[r2SCAN+rVV10] AgCdSb₂Se₃S₂ (space group R3m): net moment = 0.00 μB/formula unit
[HSEsol] LiAl₂Te₃I (space group Cm): net moment = 0.00 μB/formula unit
[r2SCANh] AgCrO4 (space group P-1): net moment = 0.00 μB/formula unit
[HSE] La₂FeGaC (space group P4/mmm) (remark: another spin order may be lower): net moment = 2.54 μB/formula unit
[PBEsol+SOC] Fe₇Co₂ (space group P-3m1): net moment = 20.62 μB/formula unit
[r²SCAN] NaYP₂O₇ (sodium yttrium pyrophosphate) (space group P2₁): net moment = 0.00 μB/formula unit
[r²SCAN] GaTiSbO₆ (space group P4₂nm): net moment = 0.00 μB/formula unit
[r2SCAN+U] Ag₂FeO₄ (space group Pnma) (remark: the magnetic order is undecided): net moment = 3.67 μB/formula unit